| formula | space group | method | result |
|---|---|---|---|
| Sn25Pd12Ce4 | Im-3, No. 204 | r2SCAN | nearest neighbours (Pd–Sn) 2.64 Å; nearest neighbours (Sn–Sn) 2.98 Å; nearest neighbours (Ce–Pd) 3.37 Å |
| monoclinic Na4P4O12·4H2O | - | r2SCAN | nearest neighbours (H–O) 0.97 Å; nearest neighbours (P–O) 1.48 Å; nearest neighbours (Na–O) 2.29 Å |
| NbSbO5 | C2/c, No. 15 | r2SCAN | nearest neighbours (Nb–O) 1.89 Å; nearest neighbours (Sb–O) 1.94 Å |
| Pt12Mn3Mo | P4/mmm, No. 123 | r2SCAN | nearest neighbours (Mn–Pt) 2.73 Å; nearest neighbours (Mo–Pt) 2.75 Å; nearest neighbours (Pt–Pt) 2.75 Å |
| C7H6AgI2NS | P21/c, No. 14 | r2SCAN+rVV10 | nearest neighbours (N–H) 1.03 Å; nearest neighbours (C–H) 1.08 Å; nearest neighbours (C–N) 1.31 Å; nearest neighbours (C–C) 1.38 Å; nearest neighbours (C–S) 1.69 Å; nearest neighbours (H–I) 2.57 Å |
| AgCs2AsBr6 | Fm-3m, No. 225 | r2SCAN+rVV10 | nearest neighbours (As–Br) 2.65 Å; nearest neighbours (Ag–Br) 2.78 Å; nearest neighbours (Cs–Br) 3.84 Å |
| AlCdLa3S7 | P63, No. 173 | r2SCAN | nearest neighbours (Al–S) 2.23 Å; nearest neighbours (Cd–S) 2.66 Å; nearest neighbours (La–S) 2.87 Å |
| SnGa2Rh | Cmcm, No. 63 | r2SCAN | nearest neighbours (Rh–Sn) 2.61 Å; nearest neighbours (Ga–Ga) 2.64 Å |